Calculated properties

La17Se24 [I-4] was studied in DFT-r2SCAN, where its unit cell volume (Z = 2) equals 2265 Å³ and its volume per atom equals 27.62 Å³. Within PET-OMat-S (machine-learned potential), IrPd2 [Cmmm] is found to have a unit cell volume (Z = 4) of 179.5 Å³.